1. ordered Mg$_{0.2}$Zn$_{0.8}$S$_{0.4}$Se$_{0.6}$ [R3m, no. 160]: HSE06 hybrid DFT atomic volume 22 Å³/atom
2. Sc3Zr2Al [Cmmm]: r2SCAN meta-GGA shear modulus of elasticity 43.6 GPa, tensile modulus 109 GPa, Poisson's ratio (μ) 0.25, theoretical density 4.26 g/cc, inverse volume compressibility 74.1 GPa, universal anisotropic index 1.0